Simulation summary

Crystal	Symmetry	System	Theory	Result
AgMn2Cl6	P-31m	-	HSE06 hybrid DFT	computed gap of one spin 4.97 eV
Ni$_5$IrGa$_6$ intermetallic	C2/m, No. 12	-	r2SCAN meta-GGA	states at the Fermi level 0.49 per eV per atom
Cr$_3$Rh$_5$ intermetallic	Amm2, No. 38	neutral missing chromium atom, Cr-rich	r2SCAN meta-GGA	formation energy 2.1 eV
ordered Sn$_2$HgSeS$_{0.5}$Te$_{1.5}$	Pm, No. 6	-	r2SCAN meta-GGA	electron effective mass 0.18 electron masses